DFT results

InGaSSe (No. 160) | PBE+D3(BJ) | V/N 25.2 Å3/atom
NaAsF6 (No. 87) | r2SCAN, of the electrons alone, at long wavelengths | refractive index 1.318 | birefringence Δn 0.002
PbCuOBr (No. 11) | rev-vdW-DF2 | volumetric mass density 6.92 g/cm3 | E_hull (compound itself excluded from the hull) 129 meV/atom
Li2AlO2F (P63/mmc) | DFT (r2SCAN) | volumetric mass density 3.17 g/cm3 | E_hull (compound itself excluded from the hull) 16 meV/atom | E_coh per atom 5.24 eV/atom
FeO(OH)·2H2O (No. 4) | r2SCAN+rVV10 | E_hull (compound itself excluded from the hull) 57 meV/atom
NbSeBr (No. 44) | r2SCAN+rVV10 | volumetric mass density 5.88 g/cm3 | E_coh per atom 4.75 eV/atom
RbKSrBr4 (Imma) | DFT (r2SCAN) | magnetic moment per atom 0.00 μ_B/atom
CsMg2Au2 (I4/mmm) | DFT-PBE | ΔH_f -0.32 eV/atom